PET-MAD-S 1.6 (machine-learned potential) run on Ba4GeP (space group #123) finished: softest optical mode frequency at q = 0 (negative if unstable) = 40.13 cm-1
r²SCAN+U run on AgMn4O8 (space group #87) finished: g(E_F) = 0.34 per eV per atom
r²SCAN+rVV10 shifted to the HSE06 gap run on RbKNaBi (space group #186) finished: theoretical excess of the optical onset over the energy gap = 0.22 eV, direct absorption onset at α = 10 μm⁻¹ = 1.81 eV, α at 589 nm (direct transitions only) = 38 per μm, photovoltaic efficiency limit of a 0.5 μm film from direct optical transitions = 8.4 %
r2SCAN meta-GGA run on ZnGeAsP(10-11) surface (space group #160), outermost layer half a layer of Zn, subsurface P finished: E_vac − E_F = 5.00 eV
r²SCAN shifted to the HSE06 gap+SOC run on LiBaIrF6 (space group P312) finished: direct absorption onset at α = 1 μm⁻¹ = 5.17 eV, theoretical excess of the optical onset over the energy gap = 0.83 eV, direct absorption onset at α = 10 μm⁻¹ = 8.84 eV, α at 589 nm (direct transitions only) = 0.00 per μm, photovoltaic efficiency limit of a 0.5 μm film from direct optical transitions = 0.0 %
r²SCAN+rVV10 run on C2H2AgClN2S2 (space group #19) finished: monolayer thickness excluding van der Waals radii = 8.42 angstrom, interlayer distance in the bulk crystal = 9.25 angstrom, shortest interlayer contact = 2.61 angstrom
DD-RSH-CAM run on CdTiSeO6 (space group #163) finished: theoretical energy band gap = 4.58 eV
r²SCAN+rVV10 run on Amm2 KNbO3(010) on P-3m1 BaMg2As2(0001) finished: work per unit area to separate the interface into two free surfaces = 0.876 J/m2, minimum interfacial distance = 1.94 angstrom, interface dipole = 0.0729 eV
r2SCAN meta-GGA run on Pr5Ni6In11(110) surface (space group #65), outermost layer half a layer of In, subsurface Pr and Ni finished: direction-averaged surface stress (tensile positive) = 1.4 N/m
r²SCAN+rVV10 run on LaNi2GeSb (space group #129) finished: K_0 = 114 GPa
r²SCAN with HSE06 band edges run on CuAlTeS (space group #9), substitutional F impurity at the Te site, at the allowed chemical potentials that minimize its formation energy finished: ΔE_f(q = +1) with the Fermi energy at the VBM = 1.08 eV, ΔE_f(q = 0) with the Fermi energy at the VBM = 2.74 eV, ΔE_f(q = -1) with the Fermi energy at the VBM = 4.10 eV
r2SCAN meta-GGA run on Co2Pt (space group Immm) finished: mean Bader charge on cobalt atoms = 0.36 e, mean Bader charge on platinum atoms = -0.71 e
r2SCAN meta-GGA run on TaCoPd2 (space group #38) finished: mean Bader basin volume V_Bader of Ta = 13.0 Å3, mean Bader basin volume V_Bader of Co = 12.4 Å3, mean Bader basin volume V_Bader of Pd = 15.9 Å3
r2SCAN meta-GGA run on SrMg2Pd3 (space group #191) finished: ε_2 at 0.5 eV excluding the intraband (Drude) term = 21, ε_2 at 0.75 eV excluding the intraband (Drude) term = 13, ε_2 at 1 eV excluding the intraband (Drude) term = 19, ε_2 at 1.25 eV excluding the intraband (Drude) term = 36, ε_2 at 1.5 eV excluding the intraband (Drude) term = 25, ε_2 at 2 eV excluding the intraband (Drude) term = 9.4
r2SCAN meta-GGA run on K4BaU3O12 (space group #229) (remark: has imaginary modes) finished: ion-clamped dielectric constant = 4.07, refr. index = 2.02, optical anisotropy Δn = 0.000, reflectivity below the band gap = 0.114, electronic polarizability = 41.5 Å³ per formula unit, highest LO frequency of the IR-active modes = 787 cm-1
r2SCAN meta-GGA run on BaTi4O9 (space group Pmmn) finished: ion-clamped dielectric constant = 5.21, vibrational part of the static dielectric constant = 40.9, refr. index = 2.28, optical anisotropy Δn = 0.070, reflectivity below the band gap = 0.153, electronic polarizability = 24.3 Å³ per formula unit; vs lab value: refractive index = 2.41 (orthorhombic, at 589 nm, middle principal value)
r2SCAN meta-GGA run on LaMg2Au2Zn2 (space group #166) finished: asymmetry parameter of the electric field gradient at Zn = 0.00, magnitude of the Zn quadrupole coupling constant = 28.2 MHz, highest Zn NQR frequency = 8.46 MHz
PET-MAD-S 1.6 (machine-learned potential) run on Lu4Rh7Ge6 (space group Im-3m), neutral Rh interstitial, 34-atom cell, from the pure elements finished: ΔE_f = 2.14 eV
r²SCAN with HSE06 band edges run on ordered Hf0.5Zr0.5O2 (space group #115), interstitial H atom finished: (+/−) level relative to the valence band maximum = 3.95 eV, (+/−) level's depth below the conduction band minimum = 2.01 eV
HSE06 hybrid DFT run on Sr6Y2Al4O15(100) surface (space group #5), outermost layer Sr, subsurface O, from the bulk band edges finished: surface electron affinity (EA) = -2.12 eV
r²SCAN+rVV10 run on Ho4AlSe2 (space group Cmcm), (023) surface finished: E_surf = 1.08 J/m2
r²SCAN+rVV10 run on tetragonal AlGaAs2 (100) [zincblende (110)] deposited on orthorhombic Al2TiO5 (010) finished: work per unit area to separate the interface into two free surfaces = 0.600 J/m2, minimum interfacial distance = 1.83 angstrom, interface dipole = 0.0117 eV
r2SCAN meta-GGA run on CaCd2S3 (space group #12) finished: K_0 = 74 GPa
r2SCAN meta-GGA run on Mg2Pd9Ag (space group P4/mmm) finished: C11 = 180 GPa, C12 = 134 GPa, C13 = 134 GPa, C33 = 181 GPa, C44 = 67.0 GPa, C66 = 65.9 GPa
rVV10 run on ordered SnS1.5Te0.5 (space group #156) finished: softest optical mode frequency at q = 0 (negative if unstable) = 24.29 cm-1
r2SCAN meta-GGA run on ScAuAl (space group P-62m) finished: density of states at the Fermi energy including spin-orbit interaction = 0.40 per eV per atom
r²SCAN+rVV10 run on Y4FeCl4 (space group #15) finished: V/N = 25.5 Å^3/atom
r²SCAN+rVV10 run on SnGeSe2 (space group Pmn21), at 300 K finished: median speed of the phonons responsible for heat conduction along the hardest heat-flow direction = 1.3 km s⁻¹, median lifetime of the phonons responsible for heat conduction along the hardest heat-flow direction = 28 ps
r2SCAN meta-GGA run on AgInSn (space group #46) finished: 4d orbital population per Ag atom (occupied states) = 9.8, normalized first moment of the occupied Ag 4d projected density of states about E_F = -5.51 eV, 5s orbital population per In atom (occupied states) = 1.4, normalized first moment of the occupied In 5s projected density of states about E_F = -5.00 eV, 5p orbital population per In atom (occupied states) = 1.9, normalized first moment of the occupied In 5p projected density of states about E_F = -3.71 eV
r2SCAN meta-GGA run on Nb12AuSn3 (space group #47) finished: V/N = 18.4 Å^3/atom
r²SCAN+rVV10 run on CuPuCl4 (space group #15) finished: effective valence band density of states (300 K) = 1.2e+21 cm⁻³, energy separation to the next valence band of the same spin = 0.00 eV, E_VBM − E_VBM(opposite spin) = 0.44 eV
r2SCAN meta-GGA run on MnRhCuZn (space group I-4m2) finished: reflectance at a wavelength of 450 nm = 61 %, reflectance at a wavelength of 550 nm = 61 %, reflectance at a wavelength of 633 nm = 65 %, reflectance at a wavelength of 650 nm = 64 %